Formula  Symmetry  Theory  Result
Sc6Ti7N12  R-3  r2SCAN  unit cell volume (hexagonal axes) 800.2 Å³; number of formula units Z 3
Tb2Ni2In  P4/mbm  PBE  volume of the conventional unit cell 201.6 Å³; number of formula units Z 2; volume per atom 20.16 Å³
HfPd5Bi2  I4/mmm  r2SCAN  volume of the conventional unit cell (16 atoms) 334.1 Å³; volume per atom 20.88 Å³
Ca3SbBrCl2  P4/mmm  rVV10  conventional cell volume 216.0 Å³; number of atoms in the cell 7
RhCo5Ni4  P3m1  PBEsol  unit cell volume 108.2 Å³; number of formula units Z 1; volume per atom 10.82 Å³
BaCuTeF  P4/nmm  HSE06  unit cell volume (Z = 2) 186.2 Å³; volume per atom 23.28 Å³
Cd5Hg3S7Te  Cm  HSE06  unit cell volume (32 atoms) 858.5 Å³; volume per atom 26.83 Å³
Pd3ZnO6  Cmmm  r2SCAN  volume of the unit cell (20 atoms) 219.4 Å³
CaMg2AgSi  I4mm  PBEsol  cell volume (10 atoms) 217.6 Å³
Ca2ThTeS3  Amm2  r2SCAN+D3(BJ)-ATM  cell volume (Z = 2) 399.2 Å³
Rh2GeS5  P-1  r2SCAN+rVV10  unit cell volume 575.0 Å³; number of atoms in the cell 32; volume per atom 17.97 Å³
Ce2Ni3ZnSi4  P-4m2  r2SCAN  unit-cell volume 157.5 Å³; number of formula units Z 1
C8H4N8  P21  r2SCAN+rVV10  conventional cell volume 428.0 Å³; number of atoms in the cell 40; volume per atom 10.70 Å³
Zr6AgGa2  P-62m  PBEsol  cell volume V (Z = 1) 182.7 Å³
BaAuZnIn  R3m  PET-OMAD-S (machine-learned potential)  unit cell volume (hexagonal axes) 323.4 Å³; number of formula units Z 3; volume per atom 26.95 Å³
K2UTcO6  Fm-3m  r2SCAN+U  unit cell volume (40 atoms) 550.0 Å³; volume per atom 13.75 Å³
Ti(SO4)2 (titanium disulfate)  R3  r2SCAN  cell volume V (hexagonal axes, 99 atoms) 1346 Å³; volume per atom 13.60 Å³
C7H6CuN4  Cmcm  r2SCAN+rVV10  unit cell volume 757.4 Å³; number of atoms in the cell 72
Hf3MoSi2  P2/m  MS0  volume of the conventional unit cell 103.1 Å³; number of formula units Z 1; volume per atom 17.18 Å³
NbNi3Te4  P-43m  PET-OMat-S (machine-learned potential)  volume of the conventional unit cell (Z = 1) 194.6 Å³
ZnAu2Al  P63/mmc  PBEsol  unit-cell volume (8 atoms) 134.7 Å³
FeSnO2F2  Cmmm  r2SCAN+U  unit-cell volume 147.7 Å³; number of formula units Z 2
Li2ScTa2N5  C2/m  r2SCAN  volume of the unit cell 206.2 Å³; number of atoms in the cell 20
niobium indium carbide MAX phase  -  r2SCAN+rVV10  unit cell volume (Z = 2) 125.4 Å³
Y2Ni3Si5  Ibam  r2SCAN  volume of the unit cell 595.2 Å³; number of atoms in the cell 40
Heusler TiPd2Sn  Fm-3m  BEEF-vdW  cell volume V (Z = 4) 274.6 Å³
YZrAg4  Cmmm  SCAN  cell volume V (Z = 2) 236.2 Å³
Sc3HfZn4  P4/mmm  PBEsol  cell volume V (8 atoms) 142.2 Å³
Na4Ba5W7O28  P-4  r2SCAN  cell volume V (Z = 1) 719.4 Å³
TiVMn  Amm2  r2SCAN  conventional cell volume 341.0 Å³; number of atoms in the cell 24; volume per atom 14.21 Å³
Ti (titanium)  Fm-3m  GFN1-xTB (tight binding)  unit cell volume (4 atoms) 73.32 Å³; volume per atom 18.33 Å³
cubic zirconium oxide  Fm-3m  HSE06  cell volume (Z = 4) 130.5 Å³